Simulation summary

compound, space group, theory, result
fluorite-type lanthanum dihydride, #225, PET-OMat-S (machine-learned potential), conventional cell volume (12 atoms) 180.6 Å³; volume per atom 15.05 Å³
Ru9Ni, P-6m2, PET-OMat-S (machine-learned potential), conventional cell volume 135.4 Å³; number of formula units Z 1
CaBi2O6, Pmn21, MACE-MPA-0 (machine-learned potential), conventional cell volume (18 atoms) 272.3 Å³; volume per atom 15.13 Å³
Ti3ScN5, #2, r2SCAN meta-GGA, conventional cell volume 197.5 Å³; number of atoms in the cell 18
Ni4In, Imma, r2SCAN+rVV10, conventional cell volume 243.9 Å³; number of formula units Z 4
cubic lanthanum titanium trioxide, #221, DFT (PBE), conventional cell volume 61.80 Å³; number of atoms in the cell 5; volume per atom 12.36 Å³
alpha-NaS, P-62m, SevenNet-l3i5 (machine-learned potential), conventional cell volume 276.1 Å³; number of atoms in the cell 12
wolframite-type manganese molybdate, -, SevenNet-0 (machine-learned potential), conventional cell volume 144.0 Å³; number of atoms in the cell 12
SrScAgTe3, Cmcm, r2SCANh, conventional cell volume (Z = 4) 704.2 Å³
AgCuIn2Se4, I-4, r2SCAN meta-GGA, conventional cell volume 420.0 Å³; number of atoms in the cell 16
germyl chloride (GeH3Cl), #36, rVV10, conventional cell volume 309.3 Å³; number of atoms in the cell 20; volume per atom 15.47 Å³
YLiTe2, #141, r2SCAN+rVV10, conventional cell volume 457.3 Å³; number of formula units Z 4